DFT results

Task: estimate the r2SCAN meta-GGA result for Ni9MnLa2 in P4/mmm.
Answer: field gradient Vzz (La) -5.12 ×10²¹ V/m², field gradient's asymmetry (La) 0.00, quadrupole coupling size (La) 25.5 MHz, highest NQR line (La) 5.46 MHz, field gradient Vzz (Mn) -0.47 ×10²¹ V/m² and field gradient's asymmetry (Mn) 0.00

Task: estimate the r2SCAN meta-GGA result for GaHfScGe3 in Amm2.
Answer: field gradient Vzz (Sc) 0.67 ×10²¹ V/m², field gradient's asymmetry (Sc) 0.30, quadrupole coupling size (Sc) 3.55 MHz, highest NQR line (Sc) 0.754 MHz, field gradient Vzz (Hf) -2.83 ×10²¹ V/m² and field gradient's asymmetry (Hf) 0.01

Task: estimate the r2SCAN meta-GGA result for TaHf3Sb in C2/m.
Answer: field gradient Vzz (Ta) 16.2 ×10²¹ V/m², field gradient's asymmetry (Ta) 0.08, quadrupole coupling size (Ta) 1243 MHz, highest NQR line (Ta) 266 MHz, field gradient Vzz (Sb) 10.6 ×10²¹ V/m² and field gradient's asymmetry (Sb) 0.10

Q: What does r2SCAN meta-GGA give for CrPdO4 in I41md?
A: The field gradient Vzz (Cr) is -5.95 ×10²¹ V/m², the field gradient's asymmetry (Cr) is 0.16, the quadrupole coupling size (Cr) is 21.6 MHz and the highest NQR line (Cr) is 10.8 MHz.

Task: estimate the r2SCAN+rVV10 result for ThAlCsS4 in P21/m.
Answer: field gradient Vzz (Cs) 5.95 ×10²¹ V/m², field gradient's asymmetry (Cs) 0.40, quadrupole coupling size (Cs) 0.493 MHz, highest NQR line (Cs) 0.104 MHz, field gradient Vzz (Al) -1.34 ×10²¹ V/m² and field gradient's asymmetry (Al) 0.48

Task: estimate the r2SCAN meta-GGA result for PrCo2Ga in P2/m.
Answer: field gradient Vzz (Ga) 3.95 ×10²¹ V/m², field gradient's asymmetry (Ga) 0.80, quadrupole coupling size (Ga) 16.3 MHz and highest NQR line (Ga) 8.99 MHz

Q: What does r2SCAN meta-GGA give for Ga2BeS4 in I-4?
A: The field gradient Vzz (Be) is 0.023 ×10²¹ V/m², the field gradient's asymmetry (Be) is 0.00, the quadrupole coupling size (Be) is 0.029 MHz, the highest NQR line (Be) is 0.015 MHz, the field gradient Vzz (S) is -11.1 ×10²¹ V/m² and the field gradient's asymmetry (S) is 0.43.

Q: What does r2SCAN meta-GGA give for Bi2Pt7MgP2 in I4/mmm?
A: The field gradient Vzz (Mg) is 0.00 ×10²¹ V/m², the field gradient Vzz (Bi) is -16.8 ×10²¹ V/m², the field gradient's asymmetry (Bi) is 0.00, the quadrupole coupling size (Bi) is 171 MHz, the highest NQR line (Bi) is 28.6 MHz and the field gradient Vzz (P) is -2.02 ×10²¹ V/m².

Q: What does r2SCAN meta-GGA give for Ce3Rh3Si2 in Pnma?
A: The field gradient Vzz (Si) is -1.75 ×10²¹ V/m² and the field gradient's asymmetry (Si) is 0.95.

Q: What does r2SCAN+rVV10 give for PdCdNa2Cl6 in P1?
A: The field gradient Vzz (Cd) is -15.4 ×10²¹ V/m² and the field gradient's asymmetry (Cd) is 0.11.

Q: What does r2SCAN meta-GGA give for Ba2Pd6AlGe in C2/m?
A: The field gradient Vzz (Ba) is 3.20 ×10²¹ V/m², the field gradient's asymmetry (Ba) is 0.76, the quadrupole coupling size (Ba) is 18.3 MHz, the highest NQR line (Ba) is 9.97 MHz, the field gradient Vzz (Al) is -4.77 ×10²¹ V/m² and the field gradient's asymmetry (Al) is 0.12.

Task: estimate the r2SCAN meta-GGA result for In2IrRh in Pmmm.
Answer: field gradient Vzz (Rh) 2.62 ×10²¹ V/m², field gradient Vzz (In) -2.76 ×10²¹ V/m², field gradient's asymmetry (In) 0.07, quadrupole coupling size (In) 51.4 MHz and highest NQR line (In) 8.57 MHz

Q: What does r2SCAN meta-GGA give for Na2MgThS4 in P2/m?
A: The field gradient Vzz (Mg) is -0.33 ×10²¹ V/m², the field gradient's asymmetry (Mg) is 0.51, the quadrupole coupling size (Mg) is 1.59 MHz, the highest NQR line (Mg) is 0.457 MHz, the field gradient Vzz (Th) is -14.4 ×10²¹ V/m² and the field gradient's asymmetry (Th) is 0.94.

Q: What does r2SCAN meta-GGA give for Sn2In3RhSc3 in P-62m?
A: The field gradient Vzz (Sc) is -1.10 ×10²¹ V/m², the field gradient's asymmetry (Sc) is 0.43, the quadrupole coupling size (Sc) is 5.83 MHz, the highest NQR line (Sc) is 1.23 MHz, the field gradient Vzz (Rh) is 2.61 ×10²¹ V/m² and the field gradient's asymmetry (Rh) is 0.00.

Task: estimate the r2SCAN meta-GGA result for Ti4W2C3S3 in C2/c.
Answer: field gradient Vzz (W) 9.21 ×10²¹ V/m² and field gradient's asymmetry (W) 0.04

Q: What does r2SCAN meta-GGA give for V6C2N in P-3m1?
A: The field gradient Vzz (C) is 0.22 ×10²¹ V/m² and the field gradient's asymmetry (C) is 0.24.

Q: What does r2SCAN meta-GGA give for SnCrNaS4 in Pm?
A: The field gradient Vzz (Na) is -0.54 ×10²¹ V/m², the field gradient's asymmetry (Na) is 0.42, the quadrupole coupling size (Na) is 1.35 MHz, the highest NQR line (Na) is 0.693 MHz, the field gradient Vzz (Cr) is -0.79 ×10²¹ V/m² and the field gradient's asymmetry (Cr) is 0.71.

Q: What does r2SCAN meta-GGA give for FeMgAs in P4/nmm?
A: The field gradient Vzz (Mg) is -0.78 ×10²¹ V/m², the field gradient's asymmetry (Mg) is 0.00, the quadrupole coupling size (Mg) is 3.73 MHz, the highest NQR line (Mg) is 1.12 MHz, the field gradient Vzz (Fe) is -0.78 ×10²¹ V/m² and the field gradient's asymmetry (Fe) is 0.00.

Q: What does r2SCAN meta-GGA give for AlPdSr in P4/nmm?
A: The field gradient Vzz (Sr) is 2.52 ×10²¹ V/m², the field gradient's asymmetry (Sr) is 0.00, the quadrupole coupling size (Sr) is 18.5 MHz, the highest NQR line (Sr) is 3.09 MHz, the field gradient Vzz (Al) is -0.54 ×10²¹ V/m² and the field gradient's asymmetry (Al) is 0.00.

Task: estimate the r2SCAN meta-GGA result for Ni5Ru in Cmmm.
Answer: field gradient Vzz (Ru) 0.28 ×10²¹ V/m², field gradient's asymmetry (Ru) 0.82, quadrupole coupling size (Ru) 3.11 MHz and highest NQR line (Ru) 0.846 MHz

Q: What does r2SCAN meta-GGA give for 6H-perovskite Ir2BiBa3O9?
A: The field gradient Vzz (Bi) is 2.14 ×10²¹ V/m², the quadrupole coupling size (Bi) is 21.9 MHz and the highest NQR line (Bi) is 3.62 MHz.

Q: What does r2SCAN meta-GGA give for La5NiSn2 in Pbam?
A: The field gradient Vzz (Ni) is 1.89 ×10²¹ V/m², the field gradient's asymmetry (Ni) is 0.80, the quadrupole coupling size (Ni) is 7.39 MHz, the highest NQR line (Ni) is 4.07 MHz, the field gradient Vzz (Sn) is -5.39 ×10²¹ V/m² and the field gradient's asymmetry (Sn) is 0.94.

Task: estimate the r2SCAN meta-GGA result for Ti6ZnBi in Pm-3.
Answer: field gradient Vzz (Ti) -2.00 ×10²¹ V/m², field gradient's asymmetry (Ti) 0.40, quadrupole coupling size (Ti) 11.9 MHz, highest NQR line (Ti) 2.52 MHz, field gradient Vzz (Zn) -0.41 ×10²¹ V/m² and field gradient's asymmetry (Zn) 0.00

Task: estimate the r2SCAN+U result for manganese metastannate (MnSnO3) in C2/c.
Answer: field gradient Vzz (Sn) 8.55 ×10²¹ V/m² and field gradient's asymmetry (Sn) 0.73